{"formula": "Mo4Al2CO", "sg": "P-3m1", "xc": "MACE-MPA-0 (machine-learned potential)", "volume of the conventional unit cell (8 atoms) [Å³]": 113.7}
{"formula": "IrNi4CuAl4", "sg": "Cm", "xc": "PET-OMat-S (machine-learned potential)", "unit cell volume (20 atoms) [Å³]": 246.3}
{"formula": "ZrNbO4", "sg": "C2/m", "xc": "MACE-MPA-0 (machine-learned potential)", "volume of the unit cell [Å³]": 334.4, "number of atoms in the cell": 24}
{"formula": "Cd4S3Te", "sg": "Pmm2", "xc": "Stillinger-Weber (force field)", "conventional cell volume [Å³]": 215.2, "number of formula units Z": 1, "volume per atom [Å³]": 26.89}
{"formula": "SiC", "sg": "P42/mnm", "xc": "HSE06", "conventional cell volume [Å³]": 85.59, "number of formula units Z": 4, "volume per atom [Å³]": 10.70}
{"formula": "Ti4PtAuC3", "sg": "P21/m", "xc": "r2SCAN", "volume of the unit cell [Å³]": 223.4, "number of atoms in the cell": 18, "volume per atom [Å³]": 12.41}
{"formula": "SiO2", "sg": "C2", "xc": "PBE", "unit cell volume (24 atoms) [Å³]": 420.1}
{"formula": "MnBeZn2O4", "sg": "I-42m", "xc": "PBEsol", "conventional cell volume (Z = 2) [Å³]": 167.8}
{"formula": "ZnZrO3", "sg": "R-3", "xc": "r2SCAN", "cell volume V (hexagonal axes, Z = 6) [Å³]": 349.7, "volume per atom [Å³]": 11.66}
{"formula": "Sb4S5Te", "sg": "C2/m", "xc": "r2SCAN+SOC", "conventional cell volume [Å³]": 696.2, "number of formula units Z": 2}
{"formula": "BaAlInPo4", "sg": "P422", "xc": "PBEsol", "unit-cell volume (Z = 2) [Å³]": 523.5}
{"formula": "TiZrCN", "sg": "R3m", "xc": "SCAN", "cell volume (hexagonal axes, 12 atoms) [Å³]": 134.1, "volume per atom [Å³]": 11.18}
{"formula": "Ga3PAs2", "sg": "P3m1", "xc": "PBEsol", "unit cell volume [Å³]": 261.2, "number of formula units Z": 2}
{"formula": "Sn2GeC5", "sg": "Imm2", "xc": "PBEsol", "unit cell volume (32 atoms) [Å³]": 435.7}
{"formula": "Fe6ZnGa", "sg": "P2/m", "xc": "LDA", "cell volume (Z = 1) [Å³]": 90.38}
{"formula": "GaAl3P3Bi", "sg": "R3m", "xc": "GFN1-xTB (tight binding)", "unit cell volume (hexagonal axes, Z = 3) [Å³]": 598.2}
{"formula": "Li5Sr3Cd2", "sg": "P4/mbm", "xc": "r2SCAN+rVV10", "volume of the conventional unit cell (20 atoms) [Å³]": 595.8, "volume per atom [Å³]": 29.79}
{"formula": "Rh2Pt4In7Sn", "sg": "Pm", "xc": "r2SCAN", "conventional cell volume (14 atoms) [Å³]": 291.6}
{"formula": "inverse Heusler Fe2CoSi", "sg": "F-43m", "xc": "RPBE", "cell volume V [Å³]": 180.0, "number of atoms in the cell": 16}
{"formula": "RhPd2Be3", "sg": "P4/mmm", "xc": "r2SCAN", "unit cell volume [Å³]": 65.52, "number of formula units Z": 1, "volume per atom [Å³]": 10.92}
{"formula": "BaMo4Sb12", "sg": "Im-3", "xc": "r2SCAN", "cell volume [Å³]": 925.1, "number of atoms in the cell": 34}
{"formula": "Zr2NbSb", "sg": "I-42m", "xc": "r2SCAN", "unit cell volume [Å³]": 688.0, "number of atoms in the cell": 32}
{"formula": "MnRh4In3", "sg": "Im-3m", "xc": "r2SCAN", "unit-cell volume (Z = 2) [Å³]": 254.1, "volume per atom [Å³]": 15.88}
{"formula": "K2MoCl6", "sg": "Fm-3m", "xc": "PBE", "volume of the unit cell [Å³]": 1015, "number of formula units Z": 4, "volume per atom [Å³]": 28.19}
{"formula": "(HF)3(NF3)", "sg": "P1", "xc": "r2SCAN+D3", "unit cell volume (10 atoms) [Å³]": 117.2, "volume per atom [Å³]": 11.72}
{"formula": "Zr3Ga2", "sg": "P4/mbm", "xc": "MACE-MPA-0 (machine-learned potential)", "unit cell volume (Z = 2) [Å³]": 201.8}
{"formula": "Nb6GaPb", "sg": "Pm-3", "xc": "PBEsol", "unit cell volume [Å³]": 141.8, "number of atoms in the cell": 8}
{"formula": "ScGa2AlO6", "sg": "R3", "xc": "r2SCAN", "conventional cell volume (hexagonal axes) [Å³]": 294.0, "number of formula units Z": 3, "volume per atom [Å³]": 9.800}
{"formula": "Zr3Pt3Ge2Si", "sg": "P-62m", "xc": "r2SCAN", "cell volume [Å³]": 151.9, "number of atoms in the cell": 9}
{"formula": "CoPtCu5", "sg": "Cm", "xc": "EAM (force field)", "volume of the unit cell [Å³]": 163.9, "number of atoms in the cell": 14}
{"formula": "Pt7Ge2Si2", "sg": "P3m1", "xc": "PBEsol", "conventional cell volume [Å³]": 178.1, "number of atoms in the cell": 11}
{"formula": "PbHfF6", "sg": "R-3", "xc": "r2SCAN", "conventional cell volume (hexagonal axes) [Å³]": 510.2, "number of atoms in the cell": 24}